Crystal	Symmetry	Method	Remark	Result
α-AlF3	-	DFT-PBE	-	conventional cell volume (hexagonal axes) 278.5 Å³; number of formula units Z 6
Mo-Ni compound Mo6Ni7	R-3m	r²SCAN+rVV10	-	conventional cell volume (hexagonal axes) 488.1 Å³; number of atoms in the cell 39
yttrium manganese iron silicide YMnFeSi2	I-4m2	hybrid DFT (HSE06)	doubtful	conventional cell volume (10 atoms) 169.1 Å³; volume per atom 16.91 Å³
rubidium potassium selenide RbKSe	Pnma	DFT-PBEsol	-	conventional cell volume (Z = 4) 420.7 Å³
AuClF	P-1	r²SCAN+rVV10	-	conventional cell volume 234.4 Å³; number of formula units Z 4; volume per atom 19.53 Å³
AgZrPO5	C2/c	DFT-PBEsol	-	conventional cell volume 427.8 Å³; number of formula units Z 4
BaPbW2O8	I-4m2	DFT (r2SCAN)	-	conventional cell volume (24 atoms) 439.7 Å³; volume per atom 18.32 Å³
Ag3Ga2AlSeS5	P1	DFT (r2SCAN)	-	conventional cell volume (Z = 2) 525.4 Å³
D022 VAl3	-	DFT-PBE	-	conventional cell volume (8 atoms) 117.4 Å³; volume per atom 14.68 Å³
scandium gallium boride Sc2GaB2	Cmmm	DFT (r2SCAN)	-	conventional cell volume 132.9 Å³; number of atoms in the cell 10
magnesium cadmium chloride Mg2CdCl6	C2/m	HSE06+D3	-	conventional cell volume (Z = 2) 428.9 Å³
Co-Ni-Ga compound CoNi2Ga	P4/mmm	hybrid DFT (HSE06)	doubtful	conventional cell volume 46.88 Å³; number of formula units Z 1